When AuOF [R-3] is calculated with r2SCAN shifted to the HSE06 gap, the photon energy hν at the 1 per micron onset of direct absorption is 3.36 eV, the calculated absorption onset relative to the band gap is 0.13 eV, the photon energy hν at the 10 per micron onset of direct absorption is 4.05 eV, the α at 589 nm (direct transitions only) is 0.00 per μm and the limiting efficiency of a 0.5-micrometre-thick solar cell based on the direct absorption spectrum is 1.8 %. We ran r2SCAN+rVV10 shifted to the HSE06 gap on C16H12ClFO3S [P-1] and found that its photon energy hν at the 1 per micron onset of direct absorption is 4.24 eV, its calculated absorption onset relative to the band gap is 0.01 eV, its photon energy hν at the 10 per micron onset of direct absorption is 4.32 eV, its α at 589 nm (direct transitions only) is 0.00 per μm and its limiting efficiency of a 0.5-micrometre-thick solar cell based on the direct absorption spectrum is 0.0 %. We ran r2SCAN+rVV10 shifted to the HSE06 gap on PbMgGe2Cl8 [P-1] and found that its photon energy hν at the 1 per micron onset of direct absorption is 4.47 eV, its calculated absorption onset relative to the band gap is 0.19 eV, its photon energy hν at the 10 per micron onset of direct absorption is 4.65 eV, its α at 589 nm (direct transitions only) is 0.00 per μm and its limiting efficiency of a 0.5-micrometre-thick solar cell based on the direct absorption spectrum is 0.0 %. We ran r2SCAN+rVV10 shifted to the HSE06 gap on Cs3Na2I5 [Immm] and found that its photon energy hν at the 1 per micron onset of direct absorption is 4.86 eV, its calculated absorption onset relative to the band gap is 0.12 eV, its photon energy hν at the 10 per micron onset of direct absorption is 5.48 eV, its α at 589 nm (direct transitions only) is 0.00 per μm and its limiting efficiency of a 0.5-micrometre-thick solar cell based on the direct absorption spectrum is 0.0 %.